Compound & Symmetry & Theory & Result \\
\hline
SrCd2 & Imma & MACE-MPA-0 (machine-learned potential) & unit-cell volume (12 atoms) 360.6 Å³; volume per atom 30.05 Å³ \\
Cu2MgGeTe4 & I-4 & DFT (r2SCAN) & unit-cell volume (16 atoms) 455.5 Å³ \\
Li2Zn & R3m & PET-OMAD-S (machine-learned potential) & unit-cell volume (hexagonal axes) 141.7 Å³; number of atoms in the cell 9 \\
TiGe3O8 & Immm & SevenNet-l3i5+D3(BJ) (machine-learned potential) & unit-cell volume (Z = 2) 235.7 Å³; volume per atom 9.819 Å³ \\